Simulation summary

K2BaPb4 (C2/c, #15) was studied in r²SCAN, where its heat of formation equals -0.5 eV per atom.

Within r2SCAN+rVV10, OsCl2F3 (P-1, #2) is found to have a heat of formation of -1.4 eV per atom.